With r2SCAN + SOC, we obtain for electron transport in lithium strontium orthosilicate in P3₁21 a Seebeck coefficient at 900 K and a carrier concentration of 1e+18 cm⁻³ of -586 uV/K, a Seebeck coefficient at 900 K and a carrier concentration of 1e+19 cm⁻³ of -389 uV/K, a Seebeck coefficient at 900 K and a carrier concentration of 1e+20 cm⁻³ of -200 uV/K and a Seebeck coefficient at 900 K and a carrier concentration of 1e+21 cm⁻³ of -63 uV/K.